Calculated properties

r²SCAN + SOC run on Tl3Sb2AsTe6 [C2/m] finished: SOC-induced valence-band spin splitting = 0.00 meV, spin-splitting parameter α of the valence band = 0.00 eV Å, conduction-band spin splitting = 0.00 meV, k-linear conduction-band spin-splitting coefficient = 0.00 eV Å
r²SCAN with HSE06 band edges run on 3C-GaP, S dopant on a P site, under the most favorable growth conditions for the defect finished: defect formation energy ΔH_D,q (q = +1, E_F = E_V) = -0.58 eV, defect formation energy ΔH_D,q (q = 0, E_F = E_V) = 1.68 eV, defect formation energy ΔH_D,q (q = -1, E_F = E_V) = 4.26 eV
DFT (r2SCAN) run on Fe4Ni15Al [P4/mmm, no. 123] finished: local magnetic moment on Al = -0.04 Bohr magnetons
r²SCAN + SOC run on FrTaN2 [I-42d, no. 122] finished: SOC-induced valence-band spin splitting = 0.00 meV, conduction-band spin splitting = 1 meV
DFT (r2SCAN) run on La4Ni3Ru [Pmm2] finished: electric field gradient V_zz at Ru = 2.64 ×10²¹ V/m², η of the EFG at Ru = 0.41, magnitude of e²qQ/h at the Ru site = 29.3 MHz, highest NQR transition frequency for Ru = 8.53 MHz
DFT (r2SCAN) run on HfZn2Al3 [Cmmm, no. 65] finished: electronic density of states N(E_F) with SO coupling = 0.24 per eV per atom, cohesive energy with SOC = 3.52 eV per atom
hybrid DFT (HSE06) run on zinc-blende SiGe, vacancy on the Si sublattice, ordered alloy (remark: another spin is within 0.1 eV) finished: net spin magnetic moment m_s at defect charge 0 = 0 Bohr magnetons, net spin magnetic moment m_s at defect charge -2 = 2 Bohr magnetons
r²SCAN+rVV10 run on Zn2SnSe4 [P-42m, no. 111] finished: cell volume per atom = 25.0 Å³ per atom
hybrid DFT (HSE06) run on BaRu2O6 [P-31m, no. 162] finished: calculated E_g^dir = 2.27 eV
DFT-PBEsol run on In7NP3As3 [R3m, no. 160] finished: frequency of the lowest Γ-point optical mode (negative values denote imaginary frequencies) = 25.86 cm⁻¹
DFT (r2SCAN) run on Co2Ni5Rh4 [C2/m, no. 12] finished: ΔH_f = 0.03 eV per atom
HISS run on SmSF [P4/nmm, no. 129], (100) face, film 3.9 angstroms in thickness (remark: doubtful: it includes the strain energy of another functional's geometry) finished: surface energy σ = 0.38 J m⁻²